| Formula | Space group | System | Functional | Remark | Result |
|---|---|---|---|---|---|
| BrCl | Cmcm, no. 63 | under biaxial strain of +1% in the (100) plane, other dimensions fixed | rVV10 | doubtful: it relaxed to a cell whose proportions differ from the given one's by over 8%; without LO-TO splitting | highest phonon wavenumber at q = 0 (without LO–TO splitting) 256 1/cm |
| HfTi2Al5 | I4/mmm | - | r2SCAN | - | net magnetization 0.0 μB per atom |
| K3Sc2MoO6 | C2/m | - | r²SCAN+U shifted to the HSE06 gap | - | direct absorption onset at α = 1 μm⁻¹ 3.23 eV; calculated absorption threshold measured from the band-gap energy 0.30 eV; direct absorption onset at α = 10 μm⁻¹ 3.99 eV; α_dir(589 nm) 0.00 per μm; ideal solar cell efficiency η (thickness L = 0.5 μm, direct absorption) 2.0 % |
| RaFeO3 | R3m | - | r²SCAN+U | - | average electron effective mass 4.60 mₑ |
| Ag2NiSiSe4 | P1 | - | r²SCAN+rVV10 | - | mass per unit volume 5.59 g/cm3; formation energy ΔEcp relative to the most competing phases 61 meV atom⁻¹; cohesive energy 3.64 eV/atom |
| vanadium tetrasulfide (11-1) (C2/c)/BaAgSb (11-20) (P6_3/mmc) | - | - | r²SCAN+rVV10 | - | ideal work of separation (W_sep) 0.67 J m-2; d_min (film–substrate) 2.42 Å; interfacial dipole 1.12 eV |
| Zr2NiSbP | P63/mmc | - | PBEsol+DMFT | - | largest long-lived d-shell local moment in the paramagnetic state 0.018 Bohr magnetons; largest instantaneous d-shell magnetic moment 0.985 Bohr magnetons; effective mass enhancement 1.035 |
| Pnma Ru2Si(010) on P42/nmc HfO2(100) | - | - | r²SCAN+rVV10 | - | d_min (film–substrate) 1.75 Å; interfacial dipole 1.51 eV |
| Mg2ZnIn | P4/mmm, no. 123 | - | r2SCAN | - | average QTAIM charge of Mg 1.46 e; average QTAIM charge of Zn -1.21 e; average QTAIM charge of In -1.71 e |
| B1 LuTe | - | - | r²SCAN+rVV10 | - | N(EF) including spin-orbit coupling 0.52 per eV per atom |
| TiCrAs2 | P-3m1, no. 164 | - | r2SCAN | - | formation energy per atom -0.7 eV/atom |
| orthorhombic Si2N2O | - | neutral oxygen monovacancy (VO), charge state 0 | RPA+ on r²SCAN's orbitals | this method missed its lab check | formation energy relative to ½ O2(g) 5.78 eV |
| Al2B2P3As(11-20) surface | P3m1, no. 156 | t_film = 8.8 Å | N12 | - | E_vac − E_VBM 4.9 eV |
| wurtzite AlN | P6_3mc, no. 186 | magnesium-scandium pair (MgAl–ScAl) | r2SCAN | - | (0/-) acceptor level above the valence band 0.33 eV |
| MnFe14Co | Cmmm | - | r2SCAN | - | manganese 3d density of states at the Fermi energy per eV per manganese atom 0.59; iron 3d density of states at the Fermi energy per eV per iron atom 0.54; cobalt 3d density of states at the Fermi energy per eV per cobalt atom 0.20 |
| C10H14Br2ClN | P-1, no. 2 | - | r²SCAN+rVV10 | - | Pugh's ratio B/G 2.70; speed of longitudinal sound waves 3.02 km/s; shear wave velocity 1.51 km/s; average sound velocity 1.69 km/s; Debye temperature 230 K; κL,min 0.70 W/m-K |
| SrCoZn3 | Pm-3m | - | r2SCAN | - | elastic modulus c11 164 GPa; elastic modulus c12 15.2 GPa; elastic modulus c44 13.0 GPa |
| HoNbO4 | C2/c | - | r²SCAN (on a learned potential's structures, which DFT didn't relax again where its forces were small, with any size correction from that potential's own relaxations) | - | interstitial H migration barrier along the lowest-energy path 0.354 eV |
| Ta2NbSi6 | C222, no. 21 | - | r2SCAN | - | unsigned quadrupole coupling constant (QCC) of Nb 20.5 MHz; highest-frequency Nb NQR line 3.18 MHz |
| tellurium trioxide (11-20) (R-3c)/indium phosphide (110) (F-43m) | - | - | r²SCAN+rVV10 | - | ideal work of separation (W_sep) 2.77 J m-2; d_min (film–substrate) 1.57 Å; interfacial dipole 3.23 eV |
| K5TaO5 | C2/c, no. 15 | - | r2SCAN | - | E_hull 0.0 meV atom⁻¹; cohesive energy 4.53 eV/atom; mass per unit volume 3.72 g/cm3; spin-orbit-corrected formation energy per atom -2.133 eV/atom |
| FeAsF6 | R-3, no. 148 | - | PBEsol | not the ground state | lowest zone-center optical phonon frequency (negative if imaginary) 44.93 1/cm |
| FeBi2 | I4/mcm | - | r²SCAN+DMFT at 600 K with a fixed double counting | - | spectral weight on magnetic ions normalised to the total at the poorer edge of the DMFT energy gap, assigned 0 if there is no gap or a broad band sets it 0.00 % |
| KGdSeS | P2/m | - | r2SCAN | - | cell volume per atom 28 A^3/atom |